When hcp Sn is calculated with GFN1-xTB (tight binding), the cell volume is 40.07 Å³ and the number of atoms in the cell is 2.
When MgLuPd4In2 [R-3m] is calculated with DFT-PBEsol, the unit cell volume (hexagonal axes, Z = 3) is 414.1 Å³.
When TiW5Re2 [R-3m] is calculated with DFT (r2SCAN), the volume of the unit cell (hexagonal axes) is 372.7 Å³ and the number of formula units Z is 3.
We ran hybrid DFT (HSE06) on Mg2ZnO3 [Ama2] and found that its cell volume V is 347.6 Å³ and its number of atoms in the cell is 24.
When Tc5RuSb [P21/m] is calculated with DFT (r2SCAN), the unit cell volume (14 atoms) is 208.5 Å³ and the volume per atom is 14.89 Å³.
When NaSrFeIrO6 [R3] is calculated with PBE0, the conventional cell volume (hexagonal axes) is 346.8 Å³ and the number of atoms in the cell is 30.
When La6WO12 [R-3] is calculated with r2SCAN+rVV10, the volume of the unit cell (hexagonal axes, 57 atoms) is 904.9 Å³.
We ran PET-OMAD-S (machine-learned potential) on CdMgSe2 [R3m] and found that its unit cell volume (hexagonal axes) is 325.8 Å³ and its number of atoms in the cell is 12.
We ran r2SCAN+D3(BJ) on Sb2STe2 [P2/m] and found that its cell volume V is 299.4 Å³ and its number of atoms in the cell is 10.
When GeSi7 [Cmm2] is calculated with PET-MAD-S 1.6 (machine-learned potential), the unit-cell volume (16 atoms) is 346.2 Å³.
We ran DFT (r2SCAN) on Sr31Mg16Sb32 [Cm] and found that its unit cell volume (Z = 2) is 5434 Å³.
When V6Zn2N [P4/mmm] is calculated with DFT (r2SCAN), the volume of the conventional unit cell is 111.9 Å³, the number of atoms in the cell is 9 and the volume per atom is 12.43 Å³.